Simulation summary

With DFT-r2SCAN, we obtain for the (112) facet of Rh-Fe-Ga compound Rh₂FeGa in I4/mmm an adsorption energy of O by r2SCAN of 0.13 eV.